Calculated properties

- Mn3PS8 in R-3m: r2SCAN+rVV10 vibrational contribution to the entropy at 50 K 14 J/(mol K), vibrational contribution to the entropy at 100 K 60 J/(mol K), vibrational contribution to the entropy at 200 K 176 J/(mol K), vibrational contribution to the entropy at 298 K 274 J/(mol K), vibrational contribution to the entropy at 600 K 467 J/(mol K), vibrational contribution to the entropy at 1000 K 617 J/(mol K)